According to r²SCAN, MoReSi4 (space group P4/mmm, no. 123) has a net moment of 0.00 μB/formula unit.
At the GGA-PBEsol level, CrZrCN (space group R3m, no. 160) (remark: not the ground state) shows a net moment of 2.15 μB/formula unit.
According to PBEsol+SOC, HfMnPtRh (space group F-43m, no. 216) (remark: another spin order may be lower) has a net moment of 4.44 μB/formula unit.
At the r²SCAN level, WRuIr2 (space group Cmcm, no. 63) shows a net moment of 0.00 μB/formula unit.
At the r2SCAN+rVV10 level, Ca2RhZn3 (space group R-3m, no. 166) shows a net moment of 0.00 μB/formula unit.
At the r²SCAN level, La2CdSnO6 (space group R3, no. 146) shows a net moment of 0.00 μB/formula unit.
At the HSE level, RbVO3 (space group Pbcm) shows a net moment of 0.00 μB/formula unit.
At the r²SCAN level, RbGeSi2As3 (space group Cmc2_1, no. 36) shows a net moment of 0.00 μB/formula unit.